{"compound": "TaSe2 (tantalum diselenide)", "space_group": "R-3m", "method": "PBE+D3(BJ)", "unit cell volume (hexagonal axes) [Å³]": 193.3, "number of formula units Z": 3}
{"compound": "ScAuO2", "space_group": "R-3m", "method": "HSE06", "unit cell volume (hexagonal axes, Z = 3) [Å³]": 166.9}
{"compound": "Zr3W2", "space_group": "I4/mmm", "method": "HSE06", "cell volume V (Z = 2) [Å³]": 199.4}
{"compound": "Ge7Sn", "space_group": "P3m1", "method": "PBEsol", "unit cell volume (8 atoms) [Å³]": 194.5}
{"compound": "antiperovskite Lu3InN", "space_group": "Pm-3m", "method": "HSE06", "volume of the conventional unit cell (Z = 1) [Å³]": 102.7}
{"compound": "half-Heusler AsCoZr", "method": "PBEsol", "cell volume V [Å³]": 192.0, "number of atoms in the cell": 12, "volume per atom [Å³]": 16.00}
{"compound": "Na2MoO4 (sodium molybdate)", "space_group": "Fd-3m", "method": "PET-OMATPES (a learned potential that was trained on r2SCAN), at its own relaxed structure and not DFT's", "volume of the conventional unit cell (Z = 8) [Å³]": 738.6}
{"compound": "Ga2InO6Sc", "space_group": "P-3m1", "method": "PBE", "volume of the conventional unit cell [Å³]": 117.0, "number of atoms in the cell": 10}
{"compound": "AlB3N4", "space_group": "P-43m", "method": "rev-vdW-DF2", "volume of the unit cell (8 atoms) [Å³]": 56.51}
{"compound": "GeInPt6", "space_group": "P4/mmm", "method": "r2SCAN", "volume of the unit cell [Å³]": 125.3, "number of atoms in the cell": 8, "volume per atom [Å³]": 15.66}
{"compound": "Ag2AsBa6Rh", "space_group": "P21/c", "method": "r2SCAN", "volume of the conventional unit cell [Å³]": 832.8, "number of formula units Z": 2}
{"compound": "Sc3TiNi2Pd2", "space_group": "F222", "method": "r2SCAN", "conventional cell volume (32 atoms) [Å³]": 524.2, "volume per atom [Å³]": 16.38}
{"compound": "YTaO4 (yttrium tantalate)", "space_group": "I41md", "method": "HSE06", "unit-cell volume (Z = 4) [Å³]": 314.6}
{"compound": "gamma-InSe", "space_group": "R3m", "method": "r2SCAN+rVV10", "unit cell volume (hexagonal axes) [Å³]": 353.3, "number of atoms in the cell": 12}
{"compound": "PtSTe", "space_group": "F-43m", "method": "AM05", "unit-cell volume [Å³]": 1196, "number of formula units Z": 16}
{"compound": "Pt2ScSrZn", "space_group": "F222", "method": "r2SCAN+SOC", "cell volume V [Å³]": 422.2, "number of atoms in the cell": 20}